Calculated properties

tetragonal ordered Zn0.5Cd0.5S [P-4m2]
functional: r²SCAN
Γ-point frequency of the computational cell's topmost phonon branch: 308.3 cm⁻¹
enthalpy of mixing ΔH_mix from the F-43m end members ZnS and CdS: 18.23 meV/atom

orthorhombic MgLa2IrRh2Ga4 [I2_12_12_1]
functional: PET-OMAD-S (machine-learned potential)
Γ-point frequency of the computational cell's topmost phonon branch: 276.6 cm⁻¹
enthalpy of mixing ΔH_mix from the P-4m2 end members MgLa2Ir3Ga4 and MgLa2Rh3Ga4: -3.605 meV/atom

orthorhombic HgMg3SeTe3 [Amm2]
functional: HSE06
Γ-point frequency of the computational cell's topmost phonon branch: 288.7 cm⁻¹

rhombohedral Ba2CuO2Cl [R-3m]
functional: r²SCAN
Γ-point frequency of the computational cell's topmost phonon branch: 646.2 cm⁻¹

trigonal HgBiSb [P3m1]
functional: MACE-MPA-0 (machine-learned potential)
remark: doubtful: it relaxed to a cell whose proportions differ from the given one's by over 8%
Γ-point frequency of the computational cell's topmost phonon branch: 121.8 cm⁻¹

monoclinic BaSrCa2O8 [C2/m]
functional: r2SCAN+D3(BJ)
Γ-point frequency of the computational cell's topmost phonon branch: 956.2 cm⁻¹

tetragonal BaRaPb2F8 [P4/mmm]
functional: HSE06
Γ-point frequency of the computational cell's topmost phonon branch: 325.1 cm⁻¹
enthalpy of mixing ΔH_mix from the Pm-3m end members BaRa3F8 and BaPb3F8: 9.098 meV/atom

stibnite-type Bi2S3
functional: r2SCAN+D3(BJ)
Γ-point frequency of the computational cell's topmost phonon branch: 306.6 cm⁻¹

AgBSSe [I212121]
functional: r²SCAN
Γ-point frequency of the computational cell's topmost phonon branch: 655.6 cm⁻¹

triclinic MoOBr2Cl2 [P1]
functional: r2SCAN+D3(BJ)
Γ-point frequency of the computational cell's topmost phonon branch: 988.1 cm⁻¹
enthalpy of mixing ΔH_mix from the I4 end members MoOCl4 and MoOBr4: -0.593 meV/atom

hexagonal BaCaRh6Ge4 [P6/mmm]
functional: PET-OMAD-S (machine-learned potential)
Γ-point frequency of the computational cell's topmost phonon branch: 388.9 cm⁻¹

tetragonal MgRhN [P4/mmm]
functional: SevenNet-l3i5 (machine-learned potential)
Γ-point frequency of the computational cell's topmost phonon branch: 532.9 cm⁻¹

tetragonal La4SnPb3O4 [I4mm]
functional: PBEsol
Γ-point frequency of the computational cell's topmost phonon branch: 497.5 cm⁻¹
enthalpy of mixing ΔH_mix from the P4/nmm end members LaSnO and LaPbO: 1.567 meV/atom

HfZr3O8 [P422]
functional: MACE-MPA-0 (machine-learned potential)
Γ-point frequency of the computational cell's topmost phonon branch: 672.1 cm⁻¹

tetragonal LiAg2SO4F [P-42m]
functional: optB86b-vdW
Γ-point frequency of the computational cell's topmost phonon branch: 993.4 cm⁻¹

In2Ga2Te3S [Fmm2]
functional: PBEsol
Γ-point frequency of the computational cell's topmost phonon branch: 333.9 cm⁻¹

triclinic AlSe2 [P-1]
functional: HSE06+D3(BJ)
Γ-point frequency of the computational cell's topmost phonon branch: 474.6 cm⁻¹

rhombohedral CdScAsSe [R3m]
functional: PBEsol
remark: doubtful: it relaxed to a cell whose proportions differ from the given one's by over 8%
Γ-point frequency of the computational cell's topmost phonon branch: 265.2 cm⁻¹

rhombohedral La3MoO6 [R-3]
functional: r²SCAN
remark: not the ground state
Γ-point frequency of the computational cell's topmost phonon branch: 551.2 cm⁻¹

monoclinic Cu5AgO2 [Cm]
functional: r²SCAN
Γ-point frequency of the computational cell's topmost phonon branch: 538.0 cm⁻¹

wurtzite BeSe
functional: PBEsol
Γ-point frequency of the computational cell's topmost phonon branch: 567.9 cm⁻¹

orthorhombic Al2HfO5 [Cmcm]
functional: r²SCAN
Γ-point frequency of the computational cell's topmost phonon branch: 865.2 cm⁻¹

triclinic RbAsH [P-1]
functional: PBEsol
remark: doubtful: it relaxed to a cell whose proportions differ from the given one's by over 8%
Γ-point frequency of the computational cell's topmost phonon branch: 1933 cm⁻¹

monoclinic TaNbO2I4 [Cm]
functional: MACE-MPA-0+D3(BJ) (machine-learned potential)
Γ-point frequency of the computational cell's topmost phonon branch: 327.0 cm⁻¹